DFT results

At the HSE06 level, BaLiMg2 in No. 123 shows a conventional cell volume of 136.0 Å³ and a number of formula units Z of 1.

According to PBE, alpha-Co has a conventional cell volume of 21.78 Å³, a number of atoms in the cell of 2 and a volume per atom of 10.89 Å³.